Simulation summary

[r2SCAN+U] F13 K3 Ti2 V2 (I4/mmm): calculated density = 3.49 g/cm^3, energy relative to competing phases = 35 meV atom⁻¹
[PBE] FeNiP (P-62m): calculated density = 7.32 g/cm^3, energy relative to competing phases = 5 meV atom⁻¹, cohesive energy of the solid = 4.88 eV per atom, electronic DOS g(EF) = 0.48 per eV per atom
[r²SCAN] EuH2B2O3 (P31m): calculated density = 5.19 g/cm^3, energy relative to competing phases = 11 meV atom⁻¹, cohesive energy of the solid = 5.49 eV per atom
[r²SCAN] F5 Hf1 Rb1 (Cmcm): calculated density = 4.56 g/cm^3, cohesive energy of the solid = 5.47 eV per atom
[PBE] Ir1 K1 O3 (Fd-3m): calculated density = 6.59 g/cm^3, energy relative to competing phases = 52 meV atom⁻¹, cohesive energy of the solid = 4.57 eV per atom, electronic DOS g(EF) = 0.61 per eV per atom [experiment: Ir1 K1 O3 (KSbO3 type, Pn-3): density 6.5 g/cm³]
[PBE] orthorhombic dichromium boride: calculated density = 6.76 g/cm^3, energy relative to competing phases = -2 meV atom⁻¹, cohesive energy of the solid = 5.21 eV per atom, electronic DOS g(EF) = 0.94 per eV per atom [experiment: density 6.53 g/cm³ (orthorhombic, calculated from lattice constants)]
[r²SCAN] N1 Na3 O3 (Cmm2): calculated density = 2.35 g/cm^3, energy relative to competing phases = 49 meV atom⁻¹, cohesive energy of the solid = 3.45 eV per atom [experiment: N1 Na3 O3 (anti-perovskite type, Pm-3m): density 2.2 g/cm³ (measured density)]
[r2SCAN+rVV10] K1 S8 Ti4 (I4/m): calculated density = 3.09 g/cm^3, energy relative to competing phases = 39 meV atom⁻¹, cohesive energy of the solid = 5.03 eV per atom, electronic DOS g(EF) = 0.36 per eV per atom
[r²SCAN] Ca3BeTiN4 (C2): calculated density = 3.30 g/cm^3, energy relative to competing phases = 68 meV atom⁻¹, cohesive energy of the solid = 5.09 eV per atom
[PBE] NaMgSb (P4/nmm): calculated density = 3.36 g/cm^3, cohesive energy of the solid = 2.28 eV per atom
[r²SCAN] Lu4 Nb2 O11 (R32): calculated density = 7.31 g/cm^3, energy relative to competing phases = 149 meV atom⁻¹, cohesive energy of the solid = 7.02 eV per atom
[r²SCAN] Ni1 S2 V1 (P2/c): calculated density = 4.89 g/cm^3, cohesive energy of the solid = 4.69 eV per atom